{"compound": "CsKCdI4", "space_group": "P21/m", "method": "r²SCAN+rVV10", "V_zz at the Cs nucleus [×10²¹ V/m²]": -3.08, "EFG asymmetry parameter η at the Cs site": 0.55, "abs(C_Q) for Cs [MHz]": 0.256, "highest ν_NQR(Cs) [MHz]": 0.053, "V_zz at the K nucleus [×10²¹ V/m²]": -0.80, "EFG asymmetry parameter η at the K site": 0.62}
{"compound": "Tl2MgSnS4", "space_group": "I-42m", "method": "hybrid DFT (HSE06)", "calculated bandgap energy [eV]": 1.45}
{"compound": "Rb2CrO3", "space_group": "C2/c", "method": "r²SCAN+U", "magnetic moment on the chromium atom [μ_B]": 1.59}
{"compound": "BaLa2Ni", "space_group": "R3m", "method": "DFT (r2SCAN)", "density of states at the Fermi energy [per eV per atom]": 0.91}
{"compound": "MgZnSe2", "space_group": "R-3m", "method": "WC", "remark": "doubtful: the gap is so narrow that the bands may be inverted", "effective mass of electrons [mₑ]": 0.21}
{"compound": "wurtzite GaAs", "space_group": "P63mc", "system": "+1.8% shear strain between [0001] and [1-100]", "method": "DFT (PBEsol)", "absorption edge at α = 10 μm⁻¹ [eV]": 1.941, "power reflection coefficient at 589 nm [%]": 40.20, "index of refraction at 589 nm": 4.354, "extinction coefficient κ (λ = 589 nm)": 0.677, "index of refraction at 193 nm": 1.017, "extinction coefficient κ (λ = 193 nm)": 2.550, "measured": "unstrained GaAs (F-43m): refractive index = 3.4 (at 1360 nm)"}
{"compound": "AgCdGaF6", "space_group": "P-31c", "method": "DFT (r2SCAN)", "density-of-states mass of conduction electrons [mₑ]": 0.49, "effective conduction band density of states (300 K) [cm^-3]": 8.7e+18, "splitting between the lowest and second-lowest conduction bands [eV]": 1.49, "hole effective mass [mₑ]": 6.3, "valence-band density-of-states effective mass [mₑ]": 21, "effective density of states at the valence band edge at 300 K [cm^-3]": 2.4e+21}
{"compound": "Bi12TiO20", "space_group": "I23", "system": "hydrogen interstitial (H_i), growth conditions most conducive to defect formation", "method": "r²SCAN with HSE06 band edges", "ΔH_f (E_F = E_VBM + E_g/2) [eV]": 0.21}
{"compound": "C6H6AgNO3S", "space_group": "P21/c", "method": "hybrid DFT (HSE06)", "calculated direct band gap [eV]": 4.24, "calculated band gap including spin-orbit coupling [eV]": 4.20}
{"compound": "Li3AuI4", "space_group": "Pmn21", "method": "r²SCAN+rVV10", "average volume of lithium atoms by Bader partitioning [Å3]": 4.1, "average volume of gold atoms by Bader partitioning [Å3]": 29.7, "average volume of iodine atoms by Bader partitioning [Å3]": 53.3}
{"compound": "KH4F5", "space_group": "I41/a", "system": "K vacancy, in the growth that favours it most", "method": "r²SCAN with HSE06 band edges", "remark": "further charges may be stable", "formation energy at the VBM for charge state 0 [eV]": 0.93, "formation energy at the VBM for charge state -1 [eV]": 4.87}
{"compound": "Hf2Ta3NbC6", "space_group": "P-3m1", "method": "SevenNet-l3i5 (machine-learned potential)", "elastic stiffness constant C44 [GPa]": 192.9, "Poisson's ratio from the Hill-averaged bulk and shear moduli": 0.262, "polycrystalline longitudinal elastic wave velocity v_l [km/s]": 6.359, "transverse sound velocity v_t of the polycrystalline aggregate [km/s]": 3.610, "θ_D from the mean sound velocity [K]": 526.6}